Formula & Symmetry & Functional & Remark & Result \\
\hline
hexagonal V$_2$CrB$_2$P$_2$ & P6$_3$/mmc, hexagonal & r2SCAN meta-GGA & - & unit-cell volume (Z = 2) 146.4 Å³ \\
monoclinic KCdFBrCl & Pm, monoclinic & HSE06 hybrid DFT & - & unit-cell volume (10 atoms) 280.9 Å³; volume per atom 28.09 Å³ \\
Mg8GeSi3O16 & Pm & r2SCAN meta-GGA & - & unit-cell volume 293.2 Å³; number of formula units Z 1 \\
rock-salt HfN & Fm-3m & DFT-LDA & - & unit-cell volume 89.04 Å³; number of formula units Z 4 \\
orthorhombic iron fluoride (FeF$_4$) & Cmmm, orthorhombic & rVV10 & not the ground state & unit-cell volume (10 atoms) 126.8 Å³ \\
trigonal barium yttrium tin fluoride (Ba$_2$YSn$_2$F$_{11}$) & P3$_2$, trigonal & r2SCAN meta-GGA & - & unit-cell volume (Z = 3) 819.4 Å³ \\
trigonal tin niobium molybdenum sulfide (Sn$_2$NbMo$_2$S$_{10}$) & P$\bar{3}$m1, trigonal & rVV10 & - & unit-cell volume 311.8 Å³; number of formula units Z 1 \\
cubic titanium vanadium nitride (Ti$_3$VN$_4$) & Pm$\bar{3}$m, cubic & r2SCAN meta-GGA & - & unit-cell volume 75.12 Å³; number of atoms in the cell 8; volume per atom 9.390 Å³ \\